Calculated properties

r2SCAN gives SnZn₂Sc₃ (space group Cmmm, No. 65) a n(Sn 5p) per atom summed over filled states of 3.4 and an EF-referenced center of mass of the occupied Sn 5p partial DOS of -2.98 eV.
r2SCAN with HSE06 band edges gives a Ta dopant on a U site (Ta_{U}) in uranyl chloride (space group Pnma, No. 62) (remark: further charges may be stable) a zero-phonon line for electron capture in charge state 0 of 1.72 eV, a structural relaxation energy after a defect of charge 0 captures an electron of 1.00 eV, a ⟨ħω⟩ (e⁻ capture, initial q = 0) of 42 meV, a Huang–Rhys factor (lower bound) for electron capture in the 0 charge state of 23.8, a classical ΔEb for nonradiative electron capture at charge 0 of 0.13 eV and an emission maximum assuming radiative electron capture by a center of charge 0 of 0.72 eV.
HSE06+D3 predicts that C6H6IP (space group P21/m) (-2.4% uniaxial strain along [010]) has a longest P bond length in the first coordination shell of 1.722 angstrom.
HSE06 + spin-orbit coupling predicts that electron transport in MoZn₃N₄ (space group Pmn2₁, No. 31) has a maximum PF/τ at room temperature of 20 ×10¹⁰ W/(m K² s), a maximum PF/τ at 600 K of 34 ×10¹⁰ W/(m K² s) and a maximum PF/τ at 900 K of 39 ×10¹⁰ W/(m K² s).
PBEsol gives NiScO₃ (space group R3̄c, No. 167) (remark: doubtful) a formation energy from the elements of -2.13 eV/atom.
r2SCAN gives Mg2AlNbO6 (space group R3) a frequency of the lowest Γ-point optical mode (negative values denote imaginary frequencies) of 216.5 1/cm.
r2SCAN predicts that TaBaAsO₆ (space group P312, No. 149) has an in-plane electron effective mass m*ab of 0.52 m₀ and an electron effective mass along c of 2.0 m₀.
r2SCAN+rVV10 gives HfCs₂Cl₂F₄ (space group C2/m, No. 12) an atomic volume of 23.7 Å3/atom.